Calculated properties

## Rb3SeO4H (space group P-43m)
LDA results
wavenumber of the lowest-lying optical phonon at the Brillouin zone centre (negative if imaginary): 37.76 1/cm
mean high-frequency relative permittivity: 2.765
long-wavelength refractive index n∞ averaged over polarisation directions: 1.663
birefringence (ne − no): 0.000

## VFeIrPt (space group Pmmm)
r2SCAN results
remark: doubtful
enthalpy of formation: -0.48 eV atom⁻¹

## HfTa2 (space group P63/mmc)
r2SCAN results
magnetic moment per atom: 0.00 μ_B/atom

## CaAgSb (space group P63mc), (11-20) face, terminated by CaAgSb over CaAgSb
r²SCAN+rVV10 results
outward relaxation of surface Ag atoms relative to the slab center: 0.00 angstrom
outward relaxation of surface Sb atoms relative to the slab center: 0.18 angstrom
outward relaxation of surface Ca atoms relative to the slab center: -0.23 angstrom

## YCrTaO6 (space group P-31c)
r²SCAN+U results
electron mass m* in the basal (ab) plane: 1.6 m_e
me*[001]: 2.6 m_e

## VRuIr2 (space group Ama2)
r2SCAN results
elastic stiffness C11: 631 GPa
elastic stiffness C12: 197 GPa
elastic stiffness C13: 207 GPa
elastic stiffness C22: 599 GPa
elastic stiffness C23: 194 GPa
elastic stiffness C33: 574 GPa

## BiMg2FeO6 (space group R3)
r²SCAN+U results
G: 85.0 GPa
Young's modulus: 217 GPa
Poisson ratio: 0.27
ρ: 6.11 g/cm^3
incompressibility K: 160 GPa
universal anisotropy factor AU: 0.05

## Ba3Au2Ga4 (space group C2/m)
r2SCAN results
G: 18.4 GPa
Young's modulus: 48.6 GPa
Poisson ratio: 0.32
ρ: 6.98 g/cm^3
incompressibility K: 44.9 GPa
universal anisotropy factor AU: 0.17

## Ga2AlBP4 (space group R3m), biaxially strained by -0.75% in the (11-20) plane
HSE12s results
calculated bandgap: 1.61 eV

## a-O66.67Si33.33, Ga atom occupying a Si site, site-to-site average
HSE06 results
remark: this method failed its lab check; a learned potential made the glass; HSE06 spreads holes too much in silica
(0/-1) acceptor level above the valence band: 1.67 eV
(0/-1) acceptor level below the conduction band: 5.82 eV

## KNpCl6 (space group R-3)
HSE06 results
calculated smallest direct gap: 2.65 eV

## CaBiS2Cl (space group C2/m), Sb atom occupying a Bi lattice site, 1 in every 6 substituted
LDA results
remark: doubtful: it includes the strain energy of another functional's geometry
substitution energy E_sub: 0.26 eV